First-principles data

At the HSE06+BSE level, BaHBrCl (Pm, #6) shows an Eb^exc of the direct-exciton ground state of 0.727 eV and a n_BSE(589 nm) of 1.942.
At the HSE06+BSE level, ordered In0.5Al0.5Cl3 (C2, #5) (under uniaxial strain of +1.5% in the [100] direction) shows an Eb^exc of the direct-exciton ground state of 1.289 eV, a lowest dipole-allowed exciton energy of 4.253 eV, a strong-absorption onset (α = 10 μm⁻¹) of 4.199 eV, a reflectance at 589 nm of 10.07 % and an index of refraction at 589 nm of 1.930.
As measured, CaCl2 (phase not stated) has a refractive index of 1.52 (orthorhombic). At the HSE06+BSE level, rutile-type CaCl2 shows an Eb^exc of the direct-exciton ground state of 1.361 eV, a lowest dipole-allowed exciton energy of 5.744 eV and a n_BSE(589 nm) of 1.778.
According to HSE06+BSE, Ag2SrGeCl6 (R3, #146) has an Eb^exc of the direct-exciton ground state of 0.918 eV, a lowest dipole-allowed exciton energy of 3.515 eV and a n_BSE(589 nm) of 2.071.
According to HSE06+BSE, ScHf2NbO8 (I-4, #82) has an Eb^exc of the direct-exciton ground state of 0.676 eV, a lowest dipole-allowed exciton energy of 4.425 eV and a n_BSE(589 nm) of 2.322.
At the G0W0+BSE level, Ca2GeF8 (C2/m, #12) (same cell size and shape as Sr2GeF8) shows an Eb^exc of the direct-exciton ground state of 2.393 eV, a lowest dipole-allowed exciton energy of 7.415 eV and a n_BSE(589 nm) of 1.454.
In experiments on MgO (Fm-3m), the exciton binding energy is 80 meV and the refractive index is 1.736 (mean index). According to HSE06+BSE, MgO (R3m, #160) has an Eb^exc of the direct-exciton ground state of 0.666 eV, a lowest dipole-allowed exciton energy of 4.566 eV and a n_BSE(589 nm) of 1.750.
When unstrained TeO2 (P41212) is measured, the refractive index is 2.26 (at 633 nm). At the HSE06+BSE level, TeO2 (C2, #5) ((100)-plane biaxial strain: +3%, cell clamped out of plane) shows an Eb^exc of the direct-exciton ground state of 0.456 eV, a lowest dipole-allowed exciton energy of 3.958 eV and a n_BSE(589 nm) of 2.357.